Calculated properties

## Hg2Cd2MgSe5 (C2221)
PET-MAD-S 1.6 (machine-learned potential) results
volume of the conventional unit cell: 1147 Å³
number of formula units Z: 4

## Pt2Ni3O7 (P-1)
r²SCAN results
cell volume (12 atoms): 132.2 Å³
volume per atom: 11.02 Å³

## zincblende GaP
LAK results
unit-cell volume (Z = 4): 167.8 Å³

## Ge2S5 (P-1)
r2SCAN+rVV10 results
volume of the conventional unit cell: 697.8 Å³
number of formula units Z: 4

## BiKF6 (P42/mcm)
SevenNet-l3i5 (machine-learned potential) results
volume of the unit cell (16 atoms): 301.0 Å³

## Laves phase Bi2Rb
revPBE results
unit cell volume (24 atoms): 950.2 Å³
volume per atom: 39.59 Å³

## Pt2AgSi (Cmcm)
r²SCAN results
unit cell volume (16 atoms): 249.3 Å³

## Ni9FeTi2 (P4/mmm)
PET-OMat-S (machine-learned potential) results
unit-cell volume: 137.6 Å³
number of atoms in the cell: 12
volume per atom: 11.47 Å³

## GaAl2C (P3m1)
r²SCAN results
cell volume (8 atoms): 120.6 Å³

## Cs2Cd2Te2S (C2/m)
r2SCAN+rVV10 results
cell volume (14 atoms): 515.9 Å³

## Co4Fe5Ti3Si4 (Fm-3m)
r²SCAN results
unit cell volume: 1454 Å³
number of atoms in the cell: 128

## Ga2S3 (Cmc21)
rVV10 results
unit cell volume: 416.9 Å³
number of atoms in the cell: 20

## ScMgTe2 (R3m)
r²SCAN results
volume of the unit cell (hexagonal axes): 313.6 Å³
number of atoms in the cell: 12

## Mo2AlRbO8 (P-3m1)
r²SCAN results
cell volume (12 atoms): 200.3 Å³

## ScSbSe (P4/nmm)
PET-OMAD-S (machine-learned potential) results
conventional cell volume (6 atoms): 134.0 Å³

## BaAu3Cu2 (P6/mmm)
LDA results
unit cell volume: 112.1 Å³
number of atoms in the cell: 6

## UK2OS3 (Immm)
r²SCAN results
conventional cell volume (14 atoms): 360.6 Å³
volume per atom: 25.76 Å³

## RbCs2PF6 (Fm-3m)
SOGGA results
volume of the unit cell (40 atoms): 791.3 Å³

## Ru4Nb3Ta (P4/mmm)
r²SCAN results
volume of the conventional unit cell: 126.8 Å³
number of formula units Z: 1

## Sc2CuSe4 (Fd-3m)
r²SCAN results
unit cell volume (Z = 8): 1289 Å³
volume per atom: 23.02 Å³

## LaMgNO (P4/mmm)
PBEsol results
unit-cell volume: 60.28 Å³
number of atoms in the cell: 4
volume per atom: 15.07 Å³

## CuAl2-type Fe2B
PBEsol results
cell volume V (Z = 4): 103.3 Å³

## MoCr2Pd9 (P4/mmm)
r²SCAN results
unit-cell volume (12 atoms): 178.3 Å³

## CdSc2S4 (Fd-3m)
PBE0 results
unit cell volume: 1249 Å³
number of atoms in the cell: 56